Calculated properties

ZnCN2 (C2/c) was studied in a learned potential, harmonic, at constant volume, on a structure that the potential relaxed and DFT didn't, where its constant-volume heat capacity C_V at 298 K (MLIP, harmonic approximation) equals 65.6 J/(mol K).

ZnSeO3 (P2_1/c, No. 14) was studied in a learned potential, harmonic, at constant volume, on a structure that the potential relaxed and DFT didn't, where its constant-volume heat capacity C_V at 298 K (MLIP, harmonic approximation) equals 94.0 J/(mol K).

PdAuPb2 (P-3m1, No. 164) was studied in PET-OMAD, harmonic, at constant volume, on a structure that the potential relaxed and DFT didn't, where its constant-volume heat capacity C_V at 298 K (MLIP, harmonic approximation) equals 98.4 J/(mol K).

Within a learned potential, harmonic, at constant volume, on a structure that the potential relaxed and DFT didn't, Te7Se2O18 (C2, No. 5) is found to have a constant-volume heat capacity C_V at 298 K (MLIP, harmonic approximation) of 524 J/(mol K).

Within a learned potential, harmonic, at constant volume, on a structure that the potential relaxed and DFT didn't, Ba2AlTaO6 (Fm-3m, No. 225) is found to have a constant-volume heat capacity C_V at 298 K (MLIP, harmonic approximation) of 195 J/(mol K).

Cs2NaIrI6 (P-3m1) (element: Cs) was studied in a learned potential, harmonic, at constant volume, on a structure that the potential relaxed and DFT didn't, where its constant-volume heat capacity C_V at 298 K (MLIP, harmonic approximation) equals 244 J/(mol K).

NaAlSiO4 (I-4, No. 82) was studied in a learned potential, harmonic, at constant volume, on a structure that the potential relaxed and DFT didn't, where its constant-volume heat capacity C_V at 298 K (MLIP, harmonic approximation) equals 114.8 J/(mol K). Measurements on NaAlSiO4 (nepheline, P63) find a heat capacity of 28.38 cal/(mol K) (298 K).

Gd4O5Se (P-3m1, No. 164) was studied in a learned potential, harmonic, at constant volume, on a structure that the potential relaxed and DFT didn't, where its constant-volume heat capacity C_V at 298 K (MLIP, harmonic approximation) equals 213 J/(mol K).